Calculated properties

At the r²SCAN+D3(BJ) level, NbOBrI2 (C2/m) (under biaxial strain of -0.5% in the (010) plane) shows a theoretical minimum direct band gap of 0.919 eV.
According to r2SCAN meta-GGA, a neutral V vacancy in Zr3V3C (Fd-3m) (site 32e at 0.2 0.2 0.2, V-rich) has an E_form of 1.84 eV.